{"formula": "hexagonal La3CuSnSe7", "sg": "P6_3", "xc": "r2SCAN + spin-orbit coupling", "undoped conductivity over relaxation time (900 K) [×10¹⁸ per Ω m s]": 0.00061}
{"formula": "tetragonal ThNBr", "sg": "P4/nmm", "xc": "r2SCAN", "density [g/cm³]": 8.02, "energy above competing phases [meV/atom]": -332, "cohesive energy [eV/atom]": 6.26}
{"formula": "(10-10)-oriented trigonal Pb4Cd2Se5Te surface", "sg": "P-3m1", "case": "7.4 Å thick film", "xc": "PET-OMAD-S (machine-learned potential)", "surface energy [J/m²]": 0.43}
{"formula": "Ta(110)/Pd2Si(10−11) stack", "xc": "r2SCAN+rVV10", "remark": "this method failed its lab check", "work of separation [J/m²]": 3.77, "work of adhesion (at most twice the metal's surface energy) [J/m²]": 3.77, "contact angle [degrees]": 71}